First-principles data

Task: estimate the r2SCAN with HSE06 band edges result for a substitutional C impurity at the P site (CP) in CaIn$_{2}$P$_{2}$ in P6$_{3}$/mmc (in the growth that favours it most).
Answer: ΔH$_{f}$ (E$_{F}$ = E$_{VBM}$ + E$_{g}$/2) 1.59 eV

Task: estimate the r2SCAN with HSE06 band edges result for a Sc antisite on the Cu site (ScCu) in CuScHfS$_{4}$ in Imma (in the growth that favours it most) (remark: further charges may be stable).
Answer: ΔH$_{f}$ (E$_{F}$ = E$_{VBM}$ + E$_{g}$/2) -0.47 eV

Task: estimate the r2SCAN with HSE06 band edges result for an Ag antisite on the Zn site (AgZn) in Ag$_{2}$ZnSnS$_{4}$ (silver zinc tin sulfide) in I$\bar{4}$2m (in the growth that favours it most) (remark: further charges may be stable).
Answer: ΔH$_{f}$ (E$_{F}$ = E$_{VBM}$ + E$_{g}$/2) 0.22 eV

Task: estimate the r2SCAN with HSE06 band edges result for a substitutional Pb impurity at the Ga site (PbGa) in GaN (gallium nitride) (in the growth that favours it most).
Answer: ΔH$_{f}$ (E$_{F}$ = E$_{VBM}$ + E$_{g}$/2) 3.44 eV

Task: estimate the r2SCAN+rVV10 with HSE06 band edges result for H in an interstitial position (H$_\text{i}$) in smirnite (Bi$_{2}$O$_{2}$(TeO$_{3}$)) (in the growth that favours it most).
Answer: ΔH$_{f}$ (E$_{F}$ = E$_{VBM}$ + E$_{g}$/2) -0.18 eV

Task: estimate the r2SCAN with HSE06 band edges result for Zn on Mg's site in Mg6CdZnO8 in P4/mmm (site 1b at 0 0 0.5, in the growth that favours it most).
Answer: ΔH$_{f}$ (E$_{F}$ = E$_{VBM}$ + E$_{g}$/2) 0.21 eV

Task: estimate the r2SCAN with HSE06 band edges result for a substitutional Be impurity at the B site (BeB) in Ag$_{3}$BO$_{3}$ (silver orthoborate) in R$\bar{3}$c (in equilibrium with the phases into which the crystal would decompose) (remark: further charges may be stable).
Answer: ΔH$_{f}$ (E$_{F}$ = E$_{VBM}$ + E$_{g}$/2) 1.13 eV

Task: estimate the r2SCAN with HSE06 band edges result for a substitutional Zr impurity at the La site (ZrLa) in La$_{3}$AgSiS$_{7}$ in P6$_{3}$ (in the growth that favours it most) (remark: further charges may be stable).
Answer: ΔH$_{f}$ (E$_{F}$ = E$_{VBM}$ + E$_{g}$/2) 1.07 eV